Zn2Rh3Mn (No. 65)
functional: r²SCAN
logarithmic derivative of the magnetic moment with respect to volume: 0.71
bulk modulus: 188 GPa

kilchoanite (Ca3Si2O7)
functional: r²SCAN
bulk modulus: 92 GPa

TiHfCN (No. 160), under an applied pressure of 7.5 GPa
functional: GGA-PBEsol
min. optical phonon freq. at Γ (imag. as negative): 194.7 1/cm

ScNaS2 (No. 166)
functional: r²SCAN
net spin moment: 0.00 μ_B/atom

Zn2AuPt (No. 25)
functional: r²SCAN
absorption cross section per unit volume of a small sphere in water from 400 to 700 nm: 22 μm²/μm³
absorption cross section per unit volume of a small sphere in water from 700 to 1350 nm: 3.0 μm²/μm³

GaNbTiC (0001) surface (No. 187), Ti termination above C
functional: r²SCAN
electron work function: 4.53 eV

WIr2Pt (Ama2)
functional: r²SCAN
ε_2 at 0.5 eV excluding the intraband (Drude) term: 93
ε_2 at 0.75 eV excluding the intraband (Drude) term: 61
ε_2 at 1 eV excluding the intraband (Drude) term: 42
ε_2 at 1.25 eV excluding the intraband (Drude) term: 36
ε_2 at 1.5 eV excluding the intraband (Drude) term: 32
ε_2 at 2 eV excluding the intraband (Drude) term: 32

Cr2RbCs3O8 (No. 164)
functional: r²SCAN
average volume per atom: 21.1 Å3/atom

Co3Al2Si3O12 (Ia-3d)
functional: r²SCAN+rVV10
enthalpy of formation: -2.57 eV per atom

Be2SbI (Pna21)
functional: DD-r²SCANH with spin-orbit coupling
DD-r²SCANH direct–fundamental gap difference E_g,dir − E_g: 0.03 eV

BaO3 (Aea2), at 7.5 GPa
functional: r²SCAN+D3(BJ)
min. optical phonon freq. at Γ (imag. as negative): -61.88 1/cm
one-third of the trace of the high-frequency dielectric tensor: 3.185
n_avg (long-wavelength limit, mean over directions): 1.785

Ti2FeIr2CuGa2 (P-4m2), P-4m2 order with 67% unlike pairs
functional: optPBE-vdW
density of states within about 0.4 eV of the Fermi energy: 0.466 states/eV per atom

Sc6AsS5 (No. 12)
functional: r²SCAN
nearest-neighbour Sc–S distance: 2.60 Å
nearest-neighbour Sc–As distance: 2.65 Å

amorphous 75.3HfO2-12.4Al2O3-12.4TiO2 (mol%)
functional: r²SCAN+rVV10
remark: a learned potential made the glass
mass density ρ_m: 7.84 g/cm3

V4Ba12O19 (110) surface (No. 12), 2 Ba (out of Ba4O) termination above O
functional: r²SCAN
electron work function: 2.23 eV

P63/mmc C(0001) on P63/mmc Mg(0001)
functional: r²SCAN+rVV10
work of separation W_sep: 0.292 J/m2
minimum interfacial distance: 3.80 Å
contact potential difference (CPD): 0.481 eV

CsMnC3N3 (No. 225), for T = 300 K
functional: r²SCAN
κ_ph: 4.5 W/(m·K)
isotopically pure lattice thermal conductivity: 4.5 W/(m·K)
lattice thermal conductivity of a polycrystal with 100 nm grains: 4.1 W/(m·K)
phonon thermal diffusivity: 2.5 mm²/s
isochoric heat capacity per unit volume: 1.81 MJ/(m³ K)

gamma-CaSO4 (No. 181)
functional: r²SCAN
root-mean-square displacement of Ca along one axis at 298 K: 0.092 Å
root-mean-square displacement of S along one axis at 298 K: 0.087 Å
root-mean-square displacement of O along one axis at 298 K: 0.115 Å

ZnCu2I4 (No. 121)
functional: PET-MAD-S 1.6 (machine-learned potential)
bulk modulus: 24 GPa

MgGeP2 (No. 122), +0.75% [100]/[001] shear strain
functional: MS1
calculated energy gap: 1.99 eV
measured: unstrained MgGeP2 (sphalerite, F-43m): band gap = 2.0 eV

Fm-3m PbTe(100) on F-43m InP(110)
functional: r²SCAN+rVV10
work of separation W_sep: 0.416 J/m2
minimum interfacial distance: 2.49 Å
dipole potential step across the interface: -0.433 eV

AlYLaSi (No. 38)
functional: r²SCAN
DOS at the Fermi level: 0.51 per eV per atom

KCl2 (No. 139)
functional: mBEEF
average volume per atom: 34.1 Å3/atom

TlCsGeOSe2 (No. 12)
functional: r²SCAN+rVV10
effective mass of electrons: 0.76 mₑ

Sn6Mn6Nd (No. 71)
functional: r²SCAN
enthalpy of formation: -0.20 eV per atom

PbInO5As (No. 15)
functional: r²SCAN
average volume per atom: 14.4 Å3/atom

Pd8CuBi2 (C2/m)
functional: r²SCAN
magnitude of e²qQ/h at the Bi site: 96.9 MHz
maximum bismuth nuclear quadrupole resonance (NQR) frequency: 14.9 MHz

NbCu6O8 (No. 97)
functional: r²SCAN
nearest-neighbour Cu–O distance: 1.92 Å
nearest-neighbour Nb–O distance: 2.14 Å

C13H15Cl2NO2 (No. 2)
functional: r²SCAN+rVV10
electron density-of-states effective mass: 4.4 mₑ
N_c at room temperature: 2.3e+20 cm^-3
gap to the next-higher conduction band: 0.40 eV
effective mass of holes: 11 mₑ
hole density-of-states effective mass: 9.1 mₑ
N_v at room temperature: 6.9e+20 cm^-3

AlZnAu2La (No. 22)
functional: r²SCAN
remark: doubtful: two programs disagree under PBEsol
b-axis lattice constant: 6.111 Å
c lattice constant: 11.29 Å

Al2Te3 (No. 109)
functional: BLYP
calculated energy gap: 1.74 eV
measured: Al2Te3 (phase not stated): band gap = 2.5 eV

hafnon (HfSiO4), N-P pair (N_O–P_Si)
functional: HSE
remark: N_O–P_Si(+6) may not be converged; the host may rearrange around N_O–P_Si(+6); N_O(+5) may not be converged; the host may rearrange around N_O(+5)
E_b (positive if bound) for Fermi energy at the valence band edge: -1.40 eV